Simulation summary

Compound; Symmetry; Theory; Energy above the hull (EAH) [meV/atom]; Atomization energy per atom [eV atom⁻¹]; Volumetric mass density [g/cc]; Formation energy E_f calculated with spin–orbit coupling (SOC) [eV atom⁻¹]; measured
orthorhombic TlHgAsS3; Cmce, orthorhombic; r2SCAN+rVV10; 1; 2.86; 6.36; -0.275; TlHgAsS3 (christite, P21/c): density 6.2 g/cm³ (directly measured, synthetic sample)